Calculated properties

Crystal, Symmetry, System, Functional, Remark, Result
NaLiUSe₃ (sodium lithium uranium selenide), "C2/m, #12", -, r2SCAN, -, atomic volume 25 Å³ per atom
Tl2GeSe3, P-1, "N on Se's site, site 2i at 0.22 0.97 0.49", HSE06, further charges may be stable, E(0/-) - E_VBM 0.04 eV; E_CBM - E(0/-) 1.56 eV
Rb₃Ta₃O₆(BO₃)₂, "P6̄2m, #189", -, r2SCAN, -, EFG tensor eigenvalue V_zz for Rb 4.33 ×10²¹ V/m²; electric field gradient asymmetry η at the rubidium nucleus 0.76; modulus of the rubidium nuclear quadrupole coupling e²Qq/h 14.0 MHz; highest Rb NQR frequency 7.63 MHz; EFG tensor eigenvalue V_zz for Ta -11.4 ×10²¹ V/m²; electric field gradient asymmetry η at the tantalum nucleus 0.17
(H₃O)Na₃(UO₂)₂(SeO₃)₄·H₂O, "P1̄, #2", -, r2SCAN+rVV10, -, elastic tensor component C45 -3.1 GPa; elastic tensor component C46 -1.6 GPa; elastic tensor component C56 -0.5 GPa
SrEuCu₂Se₂F₂, "P4mm, #99", -, r2SCAN, -, net magnetization 0.9 μ_B/atom
Pb5ZrTi4O15, Cmm2, "Al on Ti's site, site 4e at 0 0.1 0.45, in the growth that favours it most", r2SCAN with HSE06 band edges, -, defect formation energy at the valence band maximum (q = 0) 1.45 eV; defect formation energy at the valence band maximum (q = -1) 1.64 eV
BaSrSnSe4, Ama2, "(010) surface, ending in half a plane of Ba over Se", r2SCAN+rVV10, -, change in distance of the outermost Ba atoms from the slab midplane on relaxation -0.45 Å
amorphous Hf2Si2O5N2, -, "Sn on Si's site, mean over sites, Fermi level at the valence band's top, against grey Sn and Si", r2SCAN, the same calculation in HSE06 failed its lab check in oxides; a learned potential made the glass, formation energy of the defect with charge +1 3.97 eV; formation energy of the defect with charge 0 4.15 eV; formation energy of the defect with charge -1 6.63 eV; formation energy of the defect with charge -2 8.21 eV